Calculated properties

At the HSEsol, of the electrons alone, at long wavelengths level, Cs₂AgNbS₄ (Fddd) shows a birefringence of 0.254 and a refractive index of 1.951.
According to r²SCAN, of the electrons alone, at long wavelengths, HfTeO₄ (Pca2₁) has a birefringence of 0.152 and a refractive index of 2.205.
At the r²SCANh, of the electrons alone, at long wavelengths level, DyO(NO₃) (Pcca) shows a birefringence of 0.049 and a refractive index of 1.767.